{"formula": "VNiSi2", "sg": "P2_1, monoclinic", "xc": "DFT-r2SCAN", "unit cell volume (Z = 2) [Å³]": 97.12}
{"formula": "K2ThCl4IBr", "sg": "Cm, monoclinic", "xc": "PET-OMat-S (machine-learned potential)", "unit cell volume (Z = 2) [Å³]": 697.9}
{"formula": "CaYSi2Te6", "sg": "R3, rhombohedral", "xc": "DFT-r2SCAN", "unit cell volume (hexagonal axes) [Å³]": 1011, "number of formula units Z": 3}
{"formula": "MgFeP", "sg": "P-62m, hexagonal", "xc": "DFT-r2SCAN", "unit cell volume [Å³]": 127.3, "number of atoms in the cell": 9}
{"formula": "Tl2BaTe2", "sg": "R-3m, rhombohedral", "xc": "HSE06+D3", "unit cell volume (hexagonal axes, 15 atoms) [Å³]": 547.0, "volume per atom [Å³]": 36.47}
{"formula": "Zr4AuGa", "sg": "I422, tetragonal", "xc": "DFT-PBEsol", "unit cell volume (Z = 2) [Å³]": 241.4, "volume per atom [Å³]": 20.11}
{"formula": "Hf3CBi", "sg": "Cmcm", "xc": "r2SCAN+rVV10", "unit cell volume [Å³]": 371.4, "number of formula units Z": 4, "volume per atom [Å³]": 18.57}
{"formula": "Sc8Si5C", "sg": "I-4, tetragonal", "xc": "DFT-PBEsol", "unit cell volume [Å³]": 504.0, "number of formula units Z": 2, "volume per atom [Å³]": 18.00}